Calculated properties

Within r²SCAN+rVV10 with HSE06 band edges, R-3m RbSmSe2(11-20) on P-1 In4Sn3O12(001) (remark: 4f levels left out) is found to have a valence band offset Ev(film) − Ev(substrate) of 2.64 eV and a conduction band offset Ec(film) − Ec(substrate) of 2.37 eV.
PtAlIn [P4/mmm] (2 + 2 superlattice) was studied in SevenNet-l3i5 (machine-learned potential), where its E_form equals -0.7 eV per atom.
Electrons in CsCa(N3)3·H2O [P-1] was studied in r²SCAN + SOC, where its 300 K Seebeck coefficient when doped to 1e+18 carriers per cubic centimeter equals -646 μV K⁻¹, its 300 K Seebeck coefficient when doped to 1e+19 carriers per cubic centimeter equals -447 μV K⁻¹, its 300 K Seebeck coefficient when doped to 1e+20 carriers per cubic centimeter equals -249 μV K⁻¹ and its 300 K Seebeck coefficient when doped to 1e+21 carriers per cubic centimeter equals -57 μV K⁻¹.
Within HSE06, Ba3PtBi3 [C2/m] is found to have a calculated E_gap with SO coupling of 0.00 eV.
Co2Al2Cu3 [I4mm] was studied in r2SCAN, where its atomic volume equals 12 Å^3/atom.
Within r²SCAN+rVV10 with HSE06 band edges, the ZrO2-ended BaZrO3(001)/V(110) interface is found to have an n-SBH of 0.776 eV.
Within r2SCAN, Ca2Au3Sn2 [R-3m] is found to have a Re(ε) at 633 nm of -2.6 and an ε″(633 nm) of 22.
Within r²SCAN+U, Ni5O8 [C2/m] is found to have an atomic volume of 10 Å^3/atom.
CaAu2Zn5 [Immm] was studied in r2SCAN, where its DOS at EF equals 0.36 per eV per atom.
Mg2MoO4 [P4_122] (at 600 kelvin) was studied in r²SCAN+U, where its lattice contribution to the thermal conductivity equals 6.9 W/m·K, its monoisotopic lattice thermal conductivity equals 7.0 W/m·K, its lattice thermal conductivity at a grain size of 100 nm equals 4.8 W/m·K, its thermal diffusivity α (lattice only) equals 2.1 mm²/s, its CV per unit volume equals 3.39 MJ/(m³ K) and its heat-capacity-weighted mean anharmonic linewidth relative to frequency (%) equals 2.3.
Within PBEsol, BeZnSeTe [Pmm2] is found to have a lowest zone-centre optic mode frequency (negative when imaginary) of 81.19 cm-1, an average lattice thermal conductivity at 300 K of 19.55 W/m·K and a directionally averaged lattice thermal conductivity at 300 K without isotope scattering of 21.17 W/m·K.
A (11-20) slab of MnFe2Ni [P3m1] (3.7 Å thick layer) was studied in HSE06, where its calculated energy gap equals 0.0 eV.